{"formula": "Au2PdIn", "sg": "P3m1", "xc": "PBE", "remark": "doubtful", "mean Fermi speed [10⁵ m/s]": 7.746}
{"formula": "nickel monotelluride (NiTe)", "sg": "P6_3/mmc", "case": "same cell size and shape as PdTe", "xc": "LDA", "mean Fermi speed [10⁵ m/s]": 4.565, "largest single-site spin moment (m_max) [μB]": 0.000}
{"formula": "L1₁-ordered PtCu", "case": "uniaxially strained by +1.5% along [0001]", "xc": "PBE", "mean Fermi speed [10⁵ m/s]": 7.483, "total energy per atom referenced to zero strain [meV atom⁻¹]": 1.960}
{"formula": "Ag2Cd", "sg": "R-3m", "xc": "r2SCAN", "remark": "doubtful", "mean Fermi speed [10⁵ m/s]": 12.07}
{"formula": "CsCl-type LiAg", "xc": "rSCAN", "remark": "doubtful", "mean Fermi speed [10⁵ m/s]": 9.462}
{"formula": "metallic silver (Ag)", "xc": "PBE", "mean Fermi speed [10⁵ m/s]": 14.16}
{"formula": "hcp elemental cadmium", "case": "+0.75% equibiaxial strain in (10-10)", "xc": "RPBE+D3", "mean Fermi speed [10⁵ m/s]": 11.75, "mean in-plane normal stress in the tension-positive convention [GPa]": 0.597}
{"formula": "hexagonal yttrium disilicide", "xc": "PBEsol", "remark": "doubtful", "mean Fermi speed [10⁵ m/s]": 6.583}
{"formula": "α′-Ag3In", "case": "-1% equibiaxial strain in (001)", "xc": "r2SCAN", "mean Fermi speed [10⁵ m/s]": 12.49, "unscreened plasma energy averaged over polarisation directions [eV]": 8.579, "ωp (basal plane) [eV]": 8.618, "intraband plasma frequency ωp (E ∥ c) [eV]": 8.499, "direction-averaged ρλ [10⁻¹⁶ Ω m²]": 9.138, "resistivity–mean free path product in the basal plane [10⁻¹⁶ Ω m²]": 8.993}
{"formula": "Heusler TiRu2Al", "sg": "Fm-3m", "xc": "PBEsol", "mean Fermi speed [10⁵ m/s]": 3.391, "Hill shear modulus [GPa]": 100.7, "Young's modulus E in the Hill approximation [GPa]": 263.5, "C11 [GPa]": 360.2, "C12 [GPa]": 163.2, "C44 [GPa]": 102.3}
{"formula": "Ag2CuIn", "sg": "I-4m2", "xc": "r2SCAN", "remark": "doubtful", "mean Fermi speed [10⁵ m/s]": 13.38}
{"formula": "hcp elemental magnesium", "xc": "r2SCAN", "remark": "doubtful", "mean Fermi speed [10⁵ m/s]": 9.201}